First-principles data

Ca3Ga3PtSn2 (space group P-62m) was studied in r2SCAN, where its shear modulus G equals 38.1 GPa, its modulus of elasticity in tension equals 94.5 GPa, its Poisson coefficient equals 0.24, its ρ_calc equals 6.25 g/cm3, its bulk modulus equals 60.0 GPa and its universal anisotropy equals 0.43.
antimony arsenide (SbAs) (space group C2/m) was studied in r²SCAN+D4, where its ΔEf equals 0.0 eV/atom.